GGA-PBE predicts that C11b Ti2Pd has a unit cell volume of 96.94 Å³ and a number of formula units Z of 2.